Calculated properties

According to r²SCAN+rVV10, Sn2NiF6 (P-3) has a cell volume V (Z = 1) of 124.4 Å³. At the r²SCAN level, MgAlB4 (Cmmm) shows a unit cell volume of 223.0 Å³ and a number of formula units Z of 4.